Computed values

Within r²SCAN+U, CrOF3 (P41) is found to have a unit cell volume of 235.4 Å³ and a number of formula units Z of 4. AlBNP (Pmc21) was studied in PBEsol, where its cell volume V equals 92.15 Å³ and its number of formula units Z equals 2. Within LDA, antifluorite Rb2Te (Fm-3m) is found to have a unit-cell volume of 573.8 Å³ and a number of atoms in the cell of 12. cubic MnRh₂S₄ (Fd3̄m) was studied in r²SCAN+rVV10, where its volume of the conventional unit cell (56 atoms) equals 991.2 Å³ and its volume per atom equals 17.70 Å³. Within MACE-MPA-0 (machine-learned potential), tetragonal HoAu₂ (I4/mmm) is found to have a unit-cell volume of 126.8 Å³, a number of formula units Z of 2 and a volume per atom of 21.13 Å³. hexagonal Eu₂ZnSn₃ (P6₃/mmc) was studied in r2SCAN, where its volume of the unit cell equals 342.6 Å³ and its number of atoms in the cell equals 12. Within PET-OMat-S (machine-learned potential), Cd4SSe2Te (I-42m) is found to have a volume of the unit cell (16 atoms) of 486.1 Å³. Within r²SCAN+rVV10, hexagonal SrAgBi (P6₃/mmc) is found to have a volume of the conventional unit cell of 177.2 Å³ and a number of formula units Z of 2. Within PBEsol, Ga6BP6Sb (R3m) is found to have a unit cell volume (hexagonal axes, 42 atoms) of 835.7 Å³. Nb2SnC MAX phase (P63/mmc) was studied in vdW-DF-cx, where its volume of the unit cell (8 atoms) equals 125.1 Å³ and its volume per atom equals 15.64 Å³. Mn4SnP10 (R3m) was studied in PBE, where its unit cell volume (hexagonal axes) equals 822.1 Å³ and its number of atoms in the cell equals 45. Within PBEsol, KRhSe2 (R-3m) is found to have a unit cell volume (hexagonal axes) of 267.5 Å³ and a number of atoms in the cell of 12. Within MACE-MPA-0 (machine-learned potential), Cu3Au3Sn2 (P-6m2) is found to have a unit cell volume of 140.3 Å³, a number of formula units Z of 1 and a volume per atom of 17.54 Å³. hexagonal ZrNb₆Al₅ (P6/mmm) was studied in r2SCAN, where its unit-cell volume (Z = 1) equals 208.9 Å³. Within PBE, cubic MgPd₂Bi (Fm3̄m) is found to have a unit cell volume of 302.4 Å³ and a number of atoms in the cell of 16. Within PBEsol, orthorhombic Co₅Pd₃ (Amm2) is found to have a unit cell volume of 194.2 Å³ and a number of atoms in the cell of 16. monoclinic NaSrNbVO₆ (P2₁) was studied in r2SCAN, where its unit-cell volume (Z = 2) equals 236.6 Å³. β′-AgZn was studied in WC, where its unit cell volume equals 30.49 Å³ and its number of atoms in the cell equals 2. orthorhombic TaNiGe (Pnma) was studied in r²SCAN+rVV10, where its unit cell volume (Z = 4) equals 166.3 Å³ and its volume per atom equals 13.86 Å³. rhombohedral LiTi₂C (R3m) was studied in r2SCAN, where its unit cell volume (hexagonal axes, 12 atoms) equals 184.0 Å³. Within PET-OMAD-S (machine-learned potential), orthorhombic PtGe is found to have a unit-cell volume (8 atoms) of 129.1 Å³. rhombohedral GaAlO₃ (R32) was studied in HSE06, where its cell volume (hexagonal axes, Z = 6) equals 271.2 Å³. Within r2SCAN, orthorhombic VMo₂Cr (Pmna) is found to have a unit cell volume (Z = 2) of 115.8 Å³. cubic BiRhSe (P2₁3) was studied in r2SCAN, where its unit cell volume (12 atoms) equals 254.9 Å³. Within r²SCANh, SrBi2Ta2O9 (I4/mmm) is found to have a unit cell volume (Z = 2) of 373.2 Å³ and a volume per atom of 13.33 Å³. KBa2TcO6 (P21/c) was studied in r2SCAN, where its volume of the unit cell (20 atoms) equals 323.6 Å³ and its volume per atom equals 16.18 Å³. hexagonal Zr₂PdAl₃ (P6₃/mmc) was studied in EAM (force field) (remark: doubtful: it relaxed to a cell whose proportions differ from the given one's by over 8%), where its unit cell volume equals 219.6 Å³ and its number of atoms in the cell equals 12. monoclinic KTlIn₂F₄ (Pm) was studied in PBEsol, where its unit cell volume (8 atoms) equals 155.1 Å³. CaAg2Se4 (I41/a) was studied in PET-MAD-S 1.6 (machine-learned potential) (remark: doubtful: it relaxed to a cell whose proportions differ from the given one's by over 8%), where its conventional cell volume (28 atoms) equals 712.8 Å³. Within PET-MAD-S 1.6 (machine-learned potential), rhombohedral Pt₃Pb₂TeS (R3m) is found to have a volume of the conventional unit cell (hexagonal axes) of 501.2 Å³, a number of formula units Z of 3 and a volume per atom of 23.87 Å³. monoclinic NaRb₃H₄ (C2) was studied in PET-MAD-S 1.6 (machine-learned potential), where its conventional cell volume equals 745.9 Å³ and its number of formula units Z equals 4. Within r2SCAN, hexagonal CaAgBi (P6̄m2) is found to have a conventional cell volume of 247.6 Å³ and a number of atoms in the cell of 9.